Crystal  Space group  Method  Result
BaAl2HfO6  Imm2  DFT (PBEsol)  unit-cell volume 217.9 Å³; number of formula units Z 2
hexagonal Y<sub>6</sub>RuBi<sub>2</sub>  P-62m  r2SCAN+rVV10  unit-cell volume (Z = 1) 251.6 Å³; volume per atom 27.96 Å³
monoclinic Fe<sub>3</sub>(SO<sub>4</sub>)<sub>4</sub>·2H<sub>2</sub>O  P2<sub>1</sub>/c  r2SCAN+U  unit-cell volume (Z = 2) 621.8 Å³
rhombohedral Zn<sub>2</sub>SeTe  R3m  DFT (PBEsol)  unit-cell volume (hexagonal axes) 300.6 Å³; number of formula units Z 3
trigonal Hf<sub>2</sub>TiNb<sub>3</sub>C<sub>2</sub>  P3m1  DFT (PBEsol)  unit-cell volume (Z = 1) 124.1 Å³
tetragonal Cs<sub>2</sub>SrYbSb<sub>2</sub>  P-4m2  r2SCAN+rVV10  unit-cell volume 266.6 Å³; number of atoms in the cell 6
tetragonal AgInSnTe<sub>4</sub>  I-4  DFT (LDA)  unit-cell volume (Z = 2) 449.7 Å³
tetragonal CsNaF<sub>2</sub>  P4/mmm  PBE+D3  unit-cell volume 89.45 Å³; number of formula units Z 1
orthorhombic AgAu<sub>5</sub>Zn<sub>2</sub>  Pbam  DFT (r2SCAN)  unit-cell volume 265.9 Å³; number of atoms in the cell 16
wurtzite InP  P63mc  PET-OMat-S (machine-learned potential)  unit-cell volume 105.8 Å³; number of atoms in the cell 4; volume per atom 26.45 Å³
orthorhombic Dy<sub>4</sub>GaSbS<sub>9</sub>  Aea2  DFT (PBE)  unit-cell volume (120 atoms) 2666 Å³
monoclinic TlBi<sub>5</sub>S<sub>8</sub>  Cm  r2SCAN+rVV10  unit-cell volume (Z = 2) 808.4 Å³
tetragonal K<sub>2</sub>CaMgAs<sub>2</sub>  P-4m2  PET-OMat-S (machine-learned potential)  unit-cell volume 183.1 Å³; number of formula units Z 1
tetragonal RbLaHf<sub>2</sub>S<sub>6</sub>  P4/mmm  SevenNet-l3i5 (machine-learned potential)  unit-cell volume (Z = 1) 244.5 Å³
marcasite-type nickel diantimonide  -  DFT (PBE)  unit-cell volume (6 atoms) 129.6 Å³
NiRh2  I4/mmm  DFT (r2SCAN)  unit-cell volume (Z = 2) 76.19 Å³; volume per atom 12.70 Å³
tetragonal BaSrSi<sub>4</sub>  I-4m2  PET-OMAD-S (machine-learned potential)  unit-cell volume (12 atoms) 280.9 Å³
cubic Pd<sub>2</sub>MnGa  Fm-3m  DFT (PBEsol)  unit-cell volume (16 atoms) 227.5 Å³; volume per atom 14.22 Å³
tetragonal CaCo<sub>2</sub>SiB  I4mm  DFT (r2SCAN)  unit-cell volume 136.8 Å³; number of formula units Z 2
cubic Ti4Co3IrBi4  P-43m, #215  DFT (PBEsol)  unit-cell volume (Z = 1) 219.0 Å³
cubic Li<sub>4</sub>HfTi<sub>3</sub>Rh<sub>4</sub>Pb<sub>4</sub>  P-43m  DFT (r2SCAN)  unit-cell volume (16 atoms) 261.4 Å³
La7Y5Nb4O28  Pm  DFT (r2SCAN)  unit-cell volume 629.2 Å³; number of formula units Z 1; volume per atom 14.30 Å³
cubic dichromium phosphide (Cr<sub>2</sub>P)  Fm-3m  DFT (PBEsol)  unit-cell volume 156.2 Å³; number of atoms in the cell 12; volume per atom 13.01 Å³
tetragonal Mg<sub>4</sub>PdAg  P4/mmm  AM05  unit-cell volume (6 atoms) 111.1 Å³
monoclinic SrMg(BF<sub>4</sub>)F<sub>3</sub>  P2<sub>1</sub>/m  r2SCAN+rVV10  unit-cell volume 230.0 Å³; number of atoms in the cell 20
rhombohedral Ge<sub>7</sub>Si<sub>3</sub>  R3m  PET-OMat-S (machine-learned potential)  unit-cell volume (hexagonal axes) 681.0 Å³; number of formula units Z 3; volume per atom 22.70 Å³
monoclinic RbMnPaSe<sub>4</sub>  P2<sub>1</sub>/m  r2SCAN+rVV10  unit-cell volume (14 atoms) 401.1 Å³; volume per atom 28.65 Å³
tetragonal Hf<sub>2</sub>RuZn  P4/mmm  DFT (PBEsol)  unit-cell volume (Z = 1) 67.91 Å³
monoclinic SrZnV<sub>2</sub>O<sub>7</sub>  P2<sub>1</sub>/c  r2SCAN+U  unit-cell volume 586.1 Å³; number of formula units Z 4
tetragonal Ca<sub>2</sub>Li<sub>2</sub>STeF<sub>2</sub>  P4mm  DFT (LDA)  unit-cell volume 132.2 Å³; number of formula units Z 1; volume per atom 16.52 Å³
monoclinic Zr<sub>2</sub>Ti<sub>3</sub>N<sub>5</sub>  C2/m  DFT (r2SCAN)  unit-cell volume 212.8 Å³; number of formula units Z 2; volume per atom 10.64 Å³
simple cubic antimony  -  DFT (PBEsol)  unit-cell volume 28.75 Å³; number of atoms in the cell 1